| Crystal | Symmetry | System | Method | Result |
|---|---|---|---|---|
| Cu2MgGeTe4 | I-42m | aluminum-for-germanium substitution | r²SCAN+rVV10 with HSE06 band edges | transition level above valence band (0/-1) 0.05 eV; transition level below conduction band (0/-1) 0.83 eV |
| wurtzite ZnO | P63mc | N on O's site next to Na on Zn's site | PBE0 | transition level above valence band (+2/-1) 1.38 eV |
| CaTe2O5 | P2_1/c | nitrogen-for-oxygen substitution, Wyckoff 4e, x = 0.2, y = 0.52, z = 0.85 | r²SCAN with HSE06 band edges | transition level above valence band (0/-1) 1.53 eV; transition level below conduction band (0/-1) 3.19 eV |
| Zn4P6ON12 | I-43m | nitrogen self-interstitial | r²SCAN with HSE06 band edges | transition level above valence band (+1/0) 1.31 eV; transition level below conduction band (+1/0) 3.32 eV; transition level above valence band (0/-1) 3.18 eV; transition level below conduction band (0/-1) 1.45 eV |